Simulation summary

| formula | space group | method | Y-site V_zz [×10²¹ V/m²] | EFG asymmetry (Y) | Rh-site V_zz [×10²¹ V/m²] | EFG asymmetry (Rh) | Zn-site V_zz [×10²¹ V/m²] | EFG asymmetry (Zn) |
|---|---|---|---|---|---|---|---|---|
| Y₂Rh₄Zn₂B | I4/mmm | r²SCAN | -4.81 | 0.00 | 7.34 | 0.36 | 0.27 | 0.00 |